DFT results

PdPtCuIn (space group F-43m) by r2SCAN -> E_f -0.41 eV per atom
ZrNiP (space group P-6m2, no. 187) by PBEsol -> wavenumber of the lowest-lying optical phonon at the Brillouin zone centre (negative if imaginary) 143.7 cm^-1, ab-plane electron-phonon resistivity at 300 K 38.23 μΩ·cm, phonon contribution to the c-axis resistivity at 300 K 40.34 μΩ·cm, electron-phonon coupling constant λ 0.660, electron mean free path at 300 K 3.553 nm
Ac₂NSeBr (space group C2/m, no. 12) by r²SCAN with spin–orbit coupling -> r2SCAN+SOC band gap 1.38 eV
EuB₈O₁₁(OH)₄ (space group P2₁, no. 4) by r2SCAN -> width of the fully spin-polarized energy window below the VBM 5.11 eV, energy of the other spin channel's band edge above the conduction band minimum 0.08 eV
MoOsB4 (space group Pmmn) by r2SCAN -> bulk modulus 325 GPa
NiRu3Co2 (space group Amm2), +1.5% biaxial strain in the (100) plane by r2SCAN -> magnetization M 0.68 μB/atom
Y₃Zr₂N₄ (space group P-3m1, no. 164), substitutional tungsten on the zirconium site, 1 in 8 by MACE-MPA-0 (machine-learned potential) -> substitution energy E_sub 3.42 eV
YGa₃ (space group Pm-3m, no. 221) by LDA -> E_f -0.59 eV per atom
NpSeF (space group P-6m2) by r²SCAN shifted to the HSE06 gap -> long-wavelength limit of the optical refractive index n_∞ 2.56, high-frequency relative permittivity 6.55, refractive index at 589 nm 2.56, birefringence Δn at long wavelengths 0.346, Δn at 589 nm 0.149, threshold energy for direct absorption of 1 per micrometer 1.44 eV
Ag₃WO₃F₃ (space group R3, no. 146), holes by HSE06 with spin–orbit coupling -> (S²σ/τ)_max at T = 300 K 15 ×10¹⁰ W/(m K² s), (S²σ/τ)_max at T = 600 K 24 ×10¹⁰ W/(m K² s), (S²σ/τ)_max at T = 900 K 24 ×10¹⁰ W/(m K² s)
La₂IrNi (space group R3m, no. 160) by LDA -> DOS within ~0.2 eV of E_F 0.997 states/eV per atom
NdAu₃Al₇ (space group R-3c, no. 167), (10-11) face, top layer AuAl, then Nd by r2SCAN -> work function 3.81 eV
Sr₅PdAu₂ (space group I4/mcm, no. 140) by r2SCAN -> electron count per formula unit in the interstitial region 0.13
Pt₂GaSn (space group P2₁/m, no. 11), (001) face, top layer Sn, then 2 Pt by r2SCAN -> γ_surf 1.00 J/m²
RuO2 (space group Pa-3) by RPBE -> E_f -0.75 eV per atom [lab value: RuO2 (tetragonal, P42/mnm): formation enthalpy = -305 kJ/mol (298 K)]
K₃UI₂Br₆ (space group C2/m, no. 12) by r²SCAN+U -> energy above hull (E_hull) 96 meV per atom, calculated density 3.60 g/cm³
Cd₂Sb₂O₇ (space group C2/m, no. 12) by SevenNet-0 (machine-learned potential) -> G_VRH 21.37 GPa, VRH Young's modulus 58.55 GPa, Hill-averaged Poisson ratio 0.370, polycrystalline P-wave velocity 4.397 km s⁻¹, aggregate shear-wave velocity V_S 1.998 km s⁻¹, elastic Debye temperature θ_D 264.1 K
Co₃Ni (space group Pm-3m, no. 221), at 8 GPa by optB86b-vdW+SOC -> magnetization M 1.34 μB/atom
ThCr2Si2-type LaCo₂Si₂, partner: Cu(111) by a learned potential, on a structure that it relaxed and DFT didn't -> work of adhesion to Cu(111) from a machine-learning potential (structure relaxed with the potential, not with DFT) 2.55 J/m²
Pt₃Si (space group C2/m, no. 12) by r²SCAN with spin–orbit coupling (remark: The undoped crystal's own electrons and holes change the coefficient by 10 μV/K or more up to 10²¹ per cm³ at 300 K, up to 10²¹ at 600 K and up to 10²¹ at 900 K, and the second set's often at heavier doping and lower temperature too. Those values hang on the overlap, and on giving electrons and holes the same relaxation time) -> σ_3/τ (undoped, 300 K) 49 ×10¹⁸ per Ω m s, σ_3/τ (undoped, 600 K) 57 ×10¹⁸ per Ω m s, σ_3/τ (undoped, 900 K) 67 ×10¹⁸ per Ω m s
Fe₄Al₃Ge (space group P4/mmm, no. 123) by r2SCAN -> highest magnetic moment on any atom 2.17 μB, saturation magnetization 0.00 T, magnitude of the spin polarization at the Fermi level 0.00 %, energetic preference for ferromagnetism over the lowest-lying alternative ordering -26 meV per magnetic atom
V2BC (space group Cmcm) by r2SCAN -> width of the photon-energy range with hyperbolic dispersion 0.00 eV, mean imaginary part of the interband dielectric function from 800 to 2500 nm 32
InGa₂AlAs₄ (space group I-42m, no. 121) by rVV10 -> wavenumber of the lowest-lying optical phonon at the Brillouin zone centre (negative if imaginary) 64.23 cm^-1
C15 ZrZn₂ by r2SCAN -> average on-site force constant of Zr 120 N/m, average on-site force constant of Zn 97 N/m